Task: estimate the r2SCAN+rVV10 result for the indium niobium molybdenum oxide InNbMoO7 (P2_1/m, monoclinic).
Answer: shear modulus of elasticity 52 GPa and Young's modulus of elasticity 134 GPa

Measurements on LiP (P21/c) find a density of 2.022 g/cm³ (LiAs type, single crystal, X-ray density, X-ray diffraction).
Q: What does DFT-r2SCAN give for LiP (P21/c)?
A: The shear modulus of elasticity is 28.8 GPa, the Young's modulus of elasticity is 70.4 GPa, the Poisson ratio (ν) is 0.22, the mass per unit volume is 2.01 g/cc, the B is 42.3 GPa and the universal elastic anisotropy (AU) is 0.13.

Q: What does r2SCAN+U give for the lithium strontium nickel fluoride LiSrNiF6 (P-31c, trigonal)?
A: The shear modulus of elasticity is 26.5 GPa, the Young's modulus of elasticity is 69.7 GPa, the Poisson ratio (ν) is 0.31, the mass per unit volume is 3.72 g/cc, the B is 62.7 GPa and the universal elastic anisotropy (AU) is 2.1.

Task: estimate the DFT-r2SCAN result for Zr3TiO (Pm-3m).
Answer: shear modulus of elasticity 75.0 GPa, Young's modulus of elasticity 190 GPa, Poisson ratio (ν) 0.27, mass per unit volume 6.25 g/cc, B 138 GPa and universal elastic anisotropy (AU) 0.06

Task: estimate the DFT-r2SCAN result for HfRh4 (I4/m).
Answer: shear modulus of elasticity 110 GPa, Young's modulus of elasticity 286 GPa, Poisson ratio (ν) 0.30, mass per unit volume 13.2 g/cc, B 239 GPa and universal elastic anisotropy (AU) 0.51

Q: What does DFT-r2SCAN give for the scandium telluride Sc2Te (Pnma, orthorhombic)?
A: The shear modulus of elasticity is 42 GPa and the Young's modulus of elasticity is 106 GPa.

Q: What does r2SCAN+U give for the calcium tantalum molybdenum oxide Ca2TaMoO6 (P2_1/c, monoclinic)?
A: The shear modulus of elasticity is 89.1 GPa, the Young's modulus of elasticity is 228 GPa, the Poisson ratio (ν) is 0.28, the mass per unit volume is 6.14 g/cc, the B is 174 GPa and the universal elastic anisotropy (AU) is 0.37.

Task: estimate the r2SCAN+U result for Cs2MnV2O6Br2 (Cmm2, orthorhombic).
Answer: shear modulus of elasticity 10.3 GPa, Young's modulus of elasticity 27.4 GPa, Poisson ratio (ν) 0.33, mass per unit volume 3.89 g/cc, B 17.0 GPa and universal elastic anisotropy (AU) 7.6

Task: estimate the r2SCAN+U result for the uranium niobium oxide UNb3O10 (Fddd, orthorhombic).
Answer: shear modulus of elasticity 78.3 GPa, Young's modulus of elasticity 201 GPa, Poisson ratio (ν) 0.28, mass per unit volume 5.91 g/cc, B 155 GPa and universal elastic anisotropy (AU) 1.4

Task: estimate the DFT-r2SCAN result for the Ta-Pd-Al compound Ta2Pd9Al (P4/mmm, tetragonal).
Answer: shear modulus of elasticity 83.0 GPa, Young's modulus of elasticity 220 GPa, Poisson ratio (ν) 0.32, mass per unit volume 12.4 g/cc, B 208 GPa and universal elastic anisotropy (AU) 0.39

As measured, MgP4O6Cl10 (P-1) has a density of 2.04 g/cm³ (single crystal, X-ray density, X-ray diffraction).
Task: estimate the r2SCAN+rVV10 result for MgP4O6Cl10 (P-1, triclinic).
Answer: shear modulus of elasticity 4.7 GPa, Young's modulus of elasticity 12.3 GPa, Poisson ratio (ν) 0.30, mass per unit volume 2.13 g/cc, B 9.5 GPa and universal elastic anisotropy (AU) 2.6

Task: estimate the r2SCAN+rVV10 result for the copper telluride Cu2Te3 (R-3m, rhombohedral).
Answer: shear modulus of elasticity 15.9 GPa, Young's modulus of elasticity 44.1 GPa, Poisson ratio (ν) 0.39, mass per unit volume 7.66 g/cc, B 65.1 GPa and universal elastic anisotropy (AU) 3.7